DFT results

## Al2MgGeO6 [No. 148]
r²SCAN results
total spin moment per formula unit: 0.00 μB

## Ga2Co2Ge [No. 164]
r²SCAN results
magnetic moment: 0.00 μB/formula unit

## In7ZnPd6Rh2 [No. 227]
r2SCAN+rVV10 results
net moment per formula unit: 0.00 μB

## CuRhLa2 [No. 11]
r²SCAN results
net moment per formula unit: 0.00 μB

## Co3Ni2 [P-3m1]
r2SCAN-L results
remark: another spin order may be lower
total spin moment: 6.23 μB per formula unit

## MgEuSr2Si2O8 [No. 147]
r²SCAN results
remark: the magnetic order is undecided
total spin moment per formula unit: 7.0 μB

## Cu3Cr4LaO12 [No. 71]
PBE+U results
net magnetisation per formula unit: 0.00 Bohr magnetons

## Fr2NpI6 [Fm-3m]
r2SCAN+rVV10 results
net magnetic moment: 0.00 μB/formula unit